DFT results

TiNi15Sn4 (space group P4/mmm) / r²SCAN / E_hull: 5 meV per atom / cohesive energy per atom: 4.57 eV atom⁻¹ / Fermi-level density of states: 0.47 per eV per atom / band-structure Sommerfeld coefficient γ_band: 22.0 mJ/(mol K²) / density: 9.47 g/cm^3 / ΔHf (incl. SOC): -0.195 eV atom⁻¹
orthorhombic Al₃MgPd (space group Pnma) / r²SCAN / E_hull: 61 meV per atom / cohesive energy per atom: 3.70 eV atom⁻¹ / Fermi-level density of states: 0.27 per eV per atom / band-structure Sommerfeld coefficient γ_band: 3.20 mJ/(mol K²) / density: 4.00 g/cm^3
monoclinic Bi₂In₇Sn₃ (space group P2/m) / r²SCAN / E_hull: 103 meV per atom / cohesive energy per atom: 2.52 eV atom⁻¹ / Fermi-level density of states: 0.45 per eV per atom / band-structure Sommerfeld coefficient γ_band: 12.8 mJ/(mol K²) / density: 7.74 g/cm^3 / ΔHf (incl. SOC): 0.075 eV atom⁻¹
trigonal CoRh₅ (space group P3̄m1) / r²SCAN / E_hull: 34 meV per atom / cohesive energy per atom: 5.30 eV atom⁻¹ / Fermi-level density of states: 1.15 per eV per atom / band-structure Sommerfeld coefficient γ_band: 16.26 mJ/(mol K²) / density: 11.87 g/cm^3
tetragonal Au₄Ba₂Ge₃Mg (space group P4̄m2) / r²SCAN / E_hull: 41 meV per atom / cohesive energy per atom: 3.69 eV atom⁻¹ / Fermi-level density of states: 0.37 per eV per atom / band-structure Sommerfeld coefficient γ_band: 8.8 mJ/(mol K²) / density: 9.39 g/cm^3 / ΔHf (incl. SOC): -0.592 eV atom⁻¹
La3Mg2Zn9 (space group Immm) / r²SCAN / E_hull: 4 meV per atom / cohesive energy per atom: 2.38 eV atom⁻¹ / Fermi-level density of states: 0.60 per eV per atom / band-structure Sommerfeld coefficient γ_band: 19.6 mJ/(mol K²) / density: 6.16 g/cm^3
tetragonal BiCa₂Pd₉ (space group P4/mmm) / r²SCAN / E_hull: 36 meV per atom / cohesive energy per atom: 4.05 eV atom⁻¹ / Fermi-level density of states: 0.62 per eV per atom / band-structure Sommerfeld coefficient γ_band: 17.5 mJ/(mol K²) / density: 10.07 g/cm^3 / ΔHf (incl. SOC): -0.409 eV atom⁻¹
Ta12NbO33 (space group C2) / r²SCAN / E_hull: 25 meV per atom / cohesive energy per atom: 7.27 eV atom⁻¹ / Fermi-level density of states: 0.16 per eV per atom / band-structure Sommerfeld coefficient γ_band: 17.9 mJ/(mol K²) / density: 7.29 g/cm^3 / ΔHf (incl. SOC): -3.014 eV atom⁻¹
monoclinic AuNi₆Zn₅ (space group P2/m) / r²SCAN / E_hull: 24 meV per atom / cohesive energy per atom: 3.41 eV atom⁻¹ / Fermi-level density of states: 0.34 per eV per atom / band-structure Sommerfeld coefficient γ_band: 9.5 mJ/(mol K²) / density: 10.1 g/cm^3 / ΔHf (incl. SOC): -0.196 eV atom⁻¹
monoclinic Al₃C₃Mn₄Zr₂ (space group C2/c) / r²SCAN / E_hull: 59 meV per atom / cohesive energy per atom: 5.28 eV atom⁻¹ / Fermi-level density of states: 0.35 per eV per atom / band-structure Sommerfeld coefficient γ_band: 10.0 mJ/(mol K²) / density: 5.66 g/cm^3
orthorhombic AlIr₆Ti₅ (space group Immm) / r²SCAN / E_hull: 0.0 meV per atom / cohesive energy per atom: 6.81 eV atom⁻¹ / Fermi-level density of states: 0.52 per eV per atom / band-structure Sommerfeld coefficient γ_band: 14.6 mJ/(mol K²) / density: 13.43 g/cm^3 / ΔHf (incl. SOC): -0.986 eV atom⁻¹
Ti3Ga7 (space group C2/m) / r²SCAN / E_hull: 16 meV per atom / cohesive energy per atom: 3.83 eV atom⁻¹ / Fermi-level density of states: 0.44 per eV per atom / band-structure Sommerfeld coefficient γ_band: 10.3 mJ/(mol K²) / density: 6.81 g/cm^3
Ti4C2BiAs (space group P-6m2) / r²SCAN / E_hull: 88 meV per atom / cohesive energy per atom: 5.70 eV atom⁻¹ / Fermi-level density of states: 0.51 per eV per atom / band-structure Sommerfeld coefficient γ_band: 9.60 mJ/(mol K²) / density: 7.12 g/cm^3 / ΔHf (incl. SOC): -0.803 eV atom⁻¹
orthorhombic Fe₆NiPt (space group Cmmm) / r²SCAN / E_hull: 44 meV per atom / cohesive energy per atom: 4.89 eV atom⁻¹ / Fermi-level density of states: 0.54 per eV per atom / band-structure Sommerfeld coefficient γ_band: 10.16 mJ/(mol K²) / density: 9.91 g/cm^3 / ΔHf (incl. SOC): -0.102 eV atom⁻¹
tetragonal GaHgLi₄Mg₂ (space group P4̄m2) / r²SCAN / E_hull: 7 meV per atom / cohesive energy per atom: 1.90 eV atom⁻¹ / Fermi-level density of states: 0.29 per eV per atom / band-structure Sommerfeld coefficient γ_band: 5.44 mJ/(mol K²) / density: 4.07 g/cm^3 / ΔHf (incl. SOC): -0.291 eV atom⁻¹
MgMo4Rh5 (space group P4/mmm) / r²SCAN / E_hull: 31 meV per atom / cohesive energy per atom: 5.37 eV atom⁻¹ / Fermi-level density of states: 0.53 per eV per atom / band-structure Sommerfeld coefficient γ_band: 12.5 mJ/(mol K²) / density: 10.53 g/cm^3
Ca4YTe5 (space group I4/mmm) / r2SCAN+rVV10 / E_hull: 15 meV per atom / cohesive energy per atom: 4.41 eV atom⁻¹ / Fermi-level density of states: 0.19 per eV per atom / band-structure Sommerfeld coefficient γ_band: 4.4 mJ/(mol K²) / density: 4.74 g/cm^3 / ΔHf (incl. SOC): -1.832 eV atom⁻¹
monoclinic Co₃Ni₄Rh (space group C2/m) / r²SCAN / E_hull: 52 meV per atom / cohesive energy per atom: 4.75 eV atom⁻¹ / Fermi-level density of states: 0.95 per eV per atom / band-structure Sommerfeld coefficient γ_band: 18.00 mJ/(mol K²) / density: 9.60 g/cm^3
orthorhombic FeRu₆Ta₅ (space group Immm) / r²SCAN / E_hull: 37 meV per atom / cohesive energy per atom: 7.21 eV atom⁻¹ / Fermi-level density of states: 0.44 per eV per atom / band-structure Sommerfeld coefficient γ_band: 12.6 mJ/(mol K²) / density: 14.11 g/cm^3 / ΔHf (incl. SOC): -0.362 eV atom⁻¹
orthorhombic NiTaV (space group Amm2) / r²SCAN / E_hull: 12 meV per atom / cohesive energy per atom: 5.98 eV atom⁻¹ / Fermi-level density of states: 0.86 per eV per atom / band-structure Sommerfeld coefficient γ_band: 6.06 mJ/(mol K²) / density: 11.71 g/cm^3 / ΔHf (incl. SOC): -0.220 eV atom⁻¹
Gd5Ru19P12 (space group P-62m) / r²SCAN / E_hull: 0.0 meV per atom / cohesive energy per atom: 5.93 eV atom⁻¹ / Fermi-level density of states: 0.43 per eV per atom / band-structure Sommerfeld coefficient γ_band: 36.7 mJ/(mol K²) / density: 9.54 g/cm^3
monoclinic AgGa₂Zn₈ (space group C2/m) / r²SCAN / E_hull: 63 meV per atom / cohesive energy per atom: 1.80 eV atom⁻¹ / Fermi-level density of states: 0.25 per eV per atom / band-structure Sommerfeld coefficient γ_band: 6.5 mJ/(mol K²) / density: 7.59 g/cm^3
monoclinic Fe₄Pd₃Pt₂ (space group C2/m) / r²SCAN / E_hull: 26 meV per atom / cohesive energy per atom: 4.91 eV atom⁻¹ / Fermi-level density of states: 0.68 per eV per atom / band-structure Sommerfeld coefficient γ_band: 14.40 mJ/(mol K²) / density: 12.33 g/cm^3 / ΔHf (incl. SOC): -0.203 eV atom⁻¹
hexagonal Cu₆GeIn (space group P6̄m2) / r²SCAN / E_hull: 42 meV per atom / cohesive energy per atom: 3.68 eV atom⁻¹ / Fermi-level density of states: 0.29 per eV per atom / band-structure Sommerfeld coefficient γ_band: 5.52 mJ/(mol K²) / density: 8.98 g/cm^3
Zr4CSb2P (space group P-3m1) / r²SCAN / E_hull: 75 meV per atom / cohesive energy per atom: 5.89 eV atom⁻¹ / Fermi-level density of states: 0.54 per eV per atom / band-structure Sommerfeld coefficient γ_band: 10.16 mJ/(mol K²) / density: 6.88 g/cm^3 / ΔHf (incl. SOC): -1.030 eV atom⁻¹
tetragonal Cr₅Rh (space group P4/mmm) / r²SCAN / E_hull: 79 meV per atom / cohesive energy per atom: 3.78 eV atom⁻¹ / Fermi-level density of states: 0.69 per eV per atom / band-structure Sommerfeld coefficient γ_band: 9.72 mJ/(mol K²) / density: 7.59 g/cm^3
tetragonal Ni₄P₂Tb (space group P4₂/mnm) / r²SCAN / E_hull: 12 meV per atom / Fermi-level density of states: 0.73 per eV per atom / band-structure Sommerfeld coefficient γ_band: 11.97 mJ/(mol K²) / density: 8.47 g/cm^3
orthorhombic Cu₄Ge₄Ti₃ (space group Immm) / r²SCAN / E_hull: 68 meV per atom / cohesive energy per atom: 4.43 eV atom⁻¹ / Fermi-level density of states: 0.37 per eV per atom / band-structure Sommerfeld coefficient γ_band: 9.7 mJ/(mol K²) / density: 7.16 g/cm^3
orthorhombic Mn₆P₅Zr₃ (space group Pmmn) / r²SCAN / E_hull: 97 meV per atom / cohesive energy per atom: 4.67 eV atom⁻¹ / Fermi-level density of states: 0.50 per eV per atom / band-structure Sommerfeld coefficient γ_band: 16.4 mJ/(mol K²) / density: 6.37 g/cm^3
monoclinic Dy₂Sb₅ (space group P2₁/m) / r2SCAN+rVV10 (remark: 4f levels left out) / E_hull: 13 meV per atom / Fermi-level density of states: 0.22 per eV per atom / band-structure Sommerfeld coefficient γ_band: 3.57 mJ/(mol K²) / density: 7.90 g/cm^3 / ΔHf (incl. SOC): -0.782 eV atom⁻¹
hexagonal As₃ZnZr₅ (space group P6₃/mcm) / r²SCAN / E_hull: 83 meV per atom / cohesive energy per atom: 5.26 eV atom⁻¹ / Fermi-level density of states: 0.39 per eV per atom / band-structure Sommerfeld coefficient γ_band: 8.28 mJ/(mol K²) / density: 7.45 g/cm^3
monoclinic Ir₂La₈Rh₃ (space group C2/m) / r²SCAN / E_hull: 23 meV per atom / cohesive energy per atom: 5.46 eV atom⁻¹ / Fermi-level density of states: 0.72 per eV per atom / band-structure Sommerfeld coefficient γ_band: 22.0 mJ/(mol K²) / density: 7.29 g/cm^3 / ΔHf (incl. SOC): -0.672 eV atom⁻¹